tetragonal YSn2N3 (yttrium tin nitride) in I4/mmm; MS0; volume of the conventional unit cell (Z = 2) 172.9 Å³; volume per atom 14.41 Å³
erbium cobaltite perovskite; PBE+U; volume of the unit cell 205.8 Å³; number of atoms in the cell 20; volume per atom 10.29 Å³
orthorhombic CoPtO3 (cobalt platinum oxide) in Fddd; r²SCAN+U; cell volume 910.4 Å³; number of atoms in the cell 80
AlB2-type vanadium diboride in P6/mmm; DFT (PBE); cell volume (Z = 1) 23.61 Å³
α-PbO in P4/nmm; DFT (LDA); cell volume (Z = 2) 75.19 Å³
Ti3MoAl8 in Imm2; MACE-MPA-0 (machine-learned potential); unit cell volume 374.0 Å³; number of formula units Z 2
cubic titanium disulfide in Fd-3m; PET-MAD-S 1.6 (machine-learned potential); unit-cell volume 940.8 Å³; number of atoms in the cell 48
monoclinic Ba2Ca2Ag3AuBi4 in Cm; DFT (PBEsol); unit cell volume (Z = 2) 684.4 Å³
tetragonal AcPdP (actinium palladium phosphide) in I4_1md; DFT (r2SCAN); unit-cell volume 274.4 Å³; number of atoms in the cell 12
orthorhombic Mn3FeGe2 (manganese iron germanide) in Amm2; DFT (r2SCAN); cell volume V 166.4 Å³; number of atoms in the cell 12
beta-lead fluoride; hybrid DFT (HSE06); unit cell volume (12 atoms) 211.0 Å³; volume per atom 17.58 Å³
LaLuO3 in P3m1; PET-OMat-S (machine-learned potential); unit cell volume 73.52 Å³; number of formula units Z 1; volume per atom 14.70 Å³
MnAlF7 in C2221; r²SCAN+U; unit-cell volume (36 atoms) 386.6 Å³; volume per atom 10.74 Å³
cubic SnPb3Te4 (tin lead telluride) in Pm-3m; DFT (PBEsol); volume of the conventional unit cell (Z = 1) 262.7 Å³; volume per atom 32.84 Å³
monoclinic HfNi2N (hafnium nickel nitride) in P2_1/c; DFT (r2SCAN); unit cell volume 542.9 Å³; number of formula units Z 12
tetragonal ruthenium dioxide in P4_2/mnm; PET-OMAD-S (machine-learned potential); cell volume 61.75 Å³; number of atoms in the cell 6